## LaIr3AuB [P6/mmm]
r2SCAN results
density of states at the Fermi energy: 0.63 per eV per atom

## InTaI$_6$ [C2/m]
r²SCAN+rVV10 results
magnitude of the Ta quadrupole coupling constant: 869 MHz
highest nuclear quadrupole resonance frequency of tantalum: 186 MHz

## BaSr$_2$ZnO$_4$ [Cmcm], (100) facet, outermost layer BaSr$_2$ZnO$_4$, subsurface BaSr$_2$ZnO$_4$
r2SCAN results
outward relaxation of surface Ba atoms relative to the slab center: -0.19 Å
outward relaxation of surface Sr atoms relative to the slab center: -0.07 Å
outward relaxation of surface Zn atoms relative to the slab center: 0.55 Å

## MgSnN2 [Pna21]
r2SCAN results
shortest Sn–N bond length: 2.06 Å
shortest Mg–N bond length: 2.09 Å

## Rb$_2$SiS$_3$ [C2/m]
GW (G0W0 from r²SCAN) results
theoretical E$_g$ (direct): 5.23 eV
renormalisation factor Z at the valence-band maximum: 0.79
spectral weight of the quasiparticle peak at the CBM: 0.82
theoretical band-gap energy (incl. SOC): 5.14 eV
theoretical direct gap E$_g$,dir with spin-orbit coupling included: 5.23 eV

## C$_3$H$_9$IPb [P2$_1$/m]
PBEsol+D3 results
electron effective mass: 0.72 m_0

## 24R-silicon carbide [R3m], B atom occupying a C lattice site, 3a site at (0, 0, 0.24)
r²SCAN with HSE06 band edges results
(+1/0) CTL above the VBM: 0.34 eV
(+1/0) CTL below the CBM: 2.27 eV
(0/-1) CTL above the VBM: 1.00 eV
(0/-1) CTL below the CBM: 1.61 eV
experimental value: SiC (4H, P63mc): defect level above the valence band = 0.65 eV (for B, acceptor, deep level); SiC (6H, P63mc): defect level above the valence band = 350 meV (for B, shallow acceptor)

## Ca2Co3Rh2B4 [Fmmm]
r2SCAN results
average Bader charge of Ca: 1.38 e
average Bader charge of Co: -0.14 e
average Bader charge of Rh: -0.43 e
average Bader charge of B: -0.37 e

## CaLaAgS$_3$ [Cmcm]
r²SCAN shifted to the HSE06 gap results
long-wavelength index of refraction: 2.44
high-frequency dielectric constant: 5.96
index of refraction n for 589 nm light: 2.60
optical birefringence (λ → ∞): 0.061
birefringence at a wavelength of 589 nm: 0.065
constringence: 11

## Ti2Pt2S3Se5 [Pm]
rev-vdW-DF2 results
D(E) averaged from about 0.4 eV below to about 0.4 eV above E$_F$: 0.301 states/eV per atom

## Sc3NpS6 [P21/m]
r2SCAN results
average Bader volume of Sc: 10.3 Å3
average Bader volume of Np: 19.7 Å3
average Bader volume of S: 26.1 Å3

## ordered LiSr$_{0.5}$Ca$_{0.5}$MgSiN$_3$ [C2]
HSE06 results
electron effective mass: 0.39 m_0